Calculated properties

Formula & Symmetry & Method & Result \\
\hline
BaHf12Se8 & P4/mmm & DFT (r2SCAN) & unit cell volume (Z = 1) 525.0 Å³ \\
CsF4Gd & P2_1/m & DFT (r2SCAN) & unit cell volume (12 atoms) 231.6 Å³; volume per atom 19.30 Å³ \\